crystal  symmetry  functional  net moment with spins free to turn [μB per formula unit]
rhombohedral Ag$_3$Fe$_3$Al$_2$O$_3$F$_{12}$  R32  r2SCAN, by a search for non-collinear orders  0.00
CaCu3HfTc3O12  R-3, rhombohedral  r2SCAN+U, by a search for non-collinear orders  2.69